[DFT (PBEsol)] MgCuSn (space group F-43m): unit cell volume = 233.3 Å³, number of formula units Z = 4
[r²SCAN+rVV10] BiZn₃ (space group P3̄): unit cell volume = 167.2 Å³, number of formula units Z = 2, volume per atom = 20.90 Å³
[PET-OMat-S (machine-learned potential)] Cr₃VB₂ (space group Fmm2): unit cell volume (24 atoms) = 232.7 Å³, volume per atom = 9.694 Å³
[HSE06+D3] AsCl₅ (space group P6₃/mmc): unit cell volume = 363.9 Å³, number of formula units Z = 2
[DFT (r2SCAN)] Sn₄Pd (space group Ccce): unit cell volume = 483.9 Å³, number of formula units Z = 4
[BEEF-vdW] Fe₄MnV (space group F4̄3m) (remark: doubtful): unit cell volume (Z = 4) = 299.2 Å³, volume per atom = 12.46 Å³
[LAK] trigonal NaK₃Se₂O₈: unit cell volume = 216.8 Å³, number of formula units Z = 1
[DFT (r2SCAN)] PtCd2Ga (space group P63/mmc): unit cell volume (Z = 2) = 148.3 Å³
[DFT (r2SCAN)] UNiSn (space group F-43m): unit cell volume (12 atoms) = 262.8 Å³, volume per atom = 21.90 Å³
[r²SCAN+D3(BJ)] alpha-V₂O₅: unit cell volume (Z = 2) = 174.2 Å³, volume per atom = 12.44 Å³
[hybrid DFT (HSE06)] Hg₂CdSTe₂ (space group Cmc2₁): unit cell volume (24 atoms) = 763.2 Å³
[r²SCAN+rVV10] SrNaSb (space group Pnma): unit cell volume = 378.6 Å³, number of formula units Z = 4
[r²SCAN+rVV10] Y5GeSe5 (space group C2/m): unit cell volume (Z = 2) = 572.7 Å³
[DFT (r2SCAN)] ZnY₂Te (space group Cmcm): unit cell volume = 425.8 Å³, number of formula units Z = 4, volume per atom = 26.61 Å³
[GFN1-xTB (tight binding)] GaP (space group R3̄m): unit cell volume (hexagonal axes) = 282.6 Å³, number of formula units Z = 6
[r²SCAN+rVV10] Hf₂Na₆O₇ (space group P1̄): unit cell volume (Z = 1) = 191.1 Å³, volume per atom = 12.74 Å³